Computed values

Crystal; Symmetry; Functional; Remark; Result
Li2Nb3O3; Pmma; r²SCAN; -; "ρ_calc 6.40 g/cm³; energy relative to competing phases 562 meV per atom; cohesive energy 5.30 eV per atom; density of states at the Fermi level 0.36 per eV per atom"
amorphous Fe66Zr17Ga10Mo7; -; r²SCAN; a learned potential made the glass; "volumetric mass density 7.680 g/cm³; mean coordination number 12.4; average bond length d_avg 2.728 Å; formation energy E_f 0.039 eV per atom"
HfFe3Ag2As4; P4mm; r²SCAN+rVV10; -; "ρ_calc 8.79 g/cm³; energy relative to competing phases 93 meV per atom; cohesive energy 4.23 eV per atom; density of states at the Fermi level 0.41 per eV per atom"
As5InPt3; Pca2_1; r²SCAN+rVV10; -; "ρ_calc 10.73 g/cm³; energy relative to competing phases 48 meV per atom; cohesive energy 4.58 eV per atom; density of states at the Fermi level 0.13 per eV per atom"
Au7Li; Fm-3m; r²SCAN; -; "ρ_calc 16.77 g/cm³; energy relative to competing phases 14 meV per atom; cohesive energy 3.33 eV per atom; density of states at the Fermi level 0.26 per eV per atom"
amorphous Si58Al25La17 oxynitride with 39% N; -; a learned potential; -; "volumetric mass density 3.557 g/cm³; total atom concentration 77.052 atoms/nm³; coordination number averaged over all cations 4.580"
SrPrCuSe3; Pnma; r²SCAN+rVV10; -; "ρ_calc 5.71 g/cm³; energy relative to competing phases -10 meV per atom"
AgAl4CuSi2Sr2; C2; r²SCAN; -; "ρ_calc 4.226 g/cm³; mean nearest-neighbour distance 2.681 Å; length of lattice vector a 6.050 Å; unit cell dimension b 10.98 Å; c-axis length 6.046 Å; interaxial angle β in the conventional cell 92.18 degrees"
amorphous Si0.84Ca0.16O0.38N0.97; -; r²SCAN+rVV10; a learned potential made the glass; "volumetric mass density 2.879 g/cm³; Young's modulus (Y) 166.007 GPa; average number of nearest neighbors per cation 4.337; average bond length d_avg 1.898 Å; formation energy E_f -1.641 eV per atom"
Bi2O4Zn; C2/m; HSE06; -; "ρ_calc 8.035 g/cm³; mean nearest-neighbour distance 2.037 Å; length of lattice vector a 11.35 Å; unit cell dimension b 3.456 Å; c-axis length 6.474 Å; interaxial angle β in the conventional cell 117.0 degrees"
amorphous As42Te25Se20Ge13; -; r²SCAN+rVV10; a learned potential made the glass; density d 4.93 g/cm³
AuRhSc; P6_3/mmc; r²SCAN; -; ρ_calc 11.4 g/cm³
AlAuNb6; Pm-3; r²SCAN; -; "ρ_calc 9.224 g/cm³; mean nearest-neighbour distance 2.671 Å; length of lattice vector a 5.201 Å; mean distance d_avg of the 12 nearest atoms from the Au site 2.909 Å"
CFe6Zn2; P4/mmm; r²SCAN; -; ρ_calc 7.69 g/cm³
amorphous Hf54Al46 oxynitride with 44% N; -; r²SCAN+rVV10; a learned potential made the glass; density d 7.35 g/cm³
Fe5CoSn2; Amm2; r²SCAN; -; "ρ_calc 8.48 g/cm³; energy relative to competing phases 129 meV per atom; cohesive energy 4.26 eV per atom; density of states at the Fermi level 0.40 per eV per atom"